First-principles data

Ba₃SiS₅ (space group I4/mcm) by r2SCAN and r2SCAN+rVV10 => electronic permittivity 4.85, ionic permittivity 9.13, refractive index 2.20, birefringence 0.015, reflectance below the gap 0.141, electronic polarisability 32.1 Å³ per formula unit
SrMgP₃O₂N₅ (space group P2₁/c), C-for-N substitution, 4e site (0.32, 0.02, 0.7) by r2SCAN with HSE06 band edges => emission width at 300 K (electron capture at charge 0) 0.77 eV
Rb₂CaSe₂ (space group Ibam) by DFT-HSE06 => computed least direct gap 3.48 eV, computed band gap with spin-orbit coupling 3.08 eV
SrCuSbOSe₂ (space group P2₁/m), H interstitial, in the growth limit that most favours this defect by r2SCAN with HSE06 band edges (remark: further charges may be stable) => formation energy with Fermi level at valence band top (charge +1) 0.56 eV, formation energy with Fermi level at valence band top (charge 0) 1.86 eV, formation energy with Fermi level at valence band top (charge -1) 3.04 eV